Computed values

Crystal  Space group  Theory  Result
La2FeRhSi4  Pm  r²SCAN  volume of the conventional unit cell (Z = 1) 148.0 Å³
orthorhombic Zr2TeSe  Imma, No. 74  HSE  unit cell volume 400.5 Å³; number of formula units Z 4; volume per atom 25.03 Å³
monoclinic Hf4Co3Au  Pm, No. 6  BEEF-vdW  unit-cell volume 136.8 Å³; number of atoms in the cell 8
matlockite PbClF  -  r²SCAN+rVV10  cell volume V (6 atoms) 120.1 Å³; volume per atom 20.01 Å³
body-centered tetragonal NbO2  I41/a, No. 88  SCAN  conventional cell volume 1125 Å³; number of formula units Z 32; volume per atom 11.72 Å³
hexagonal SrIrZn  P-6m2, No. 187  PET-OMat-S (machine-learned potential)  volume of the unit cell (3 atoms) 70.47 Å³
orthorhombic RuRhCo  Pmm2, No. 25  r²SCAN  cell volume V (6 atoms) 78.10 Å³; volume per atom 13.02 Å³
orthorhombic CdZnSb4  F222, No. 22  r²SCAN  volume of the conventional unit cell 718.1 Å³; number of atoms in the cell 24
monoclinic GeHCl3  P21/c, No. 14  r²SCAN+D4  cell volume (20 atoms) 514.0 Å³
orthorhombic LaErSc2O6  Pmc21, No. 26  r²SCAN  unit cell volume 253.2 Å³; number of formula units Z 2
4H-SrMnO3  P63/mmc, No. 194  r²SCAN+U  unit cell volume 233.4 Å³; number of atoms in the cell 20
orthorhombic Ba2AgBi  Amm2, No. 38  r²SCAN+rVV10  volume of the conventional unit cell (8 atoms) 307.9 Å³